Formula & Space group & Case & Functional & Binding energy (positive if they attract) (Sc_Zr(0) + Ti_Zr(0) → Sc_Zr–Ti_Zr(0)) [eV] & Binding energy (positive if they attract) (Sc_Zr(-1) + Ti_Zr(0) → Sc_Zr–Ti_Zr(-1)) [eV] & Binding energy (positive if they attract) (Sc_Zr(-1) + Ti_Zr(-1) → Sc_Zr–Ti_Zr(-2)) [eV] \\
\hline
monoclinic ZrO2 & P21/c & Sc on Zr's site next to Ti on Zr's site & HSE06 hybrid DFT & 0.08 & 0.10 & -0.16 \\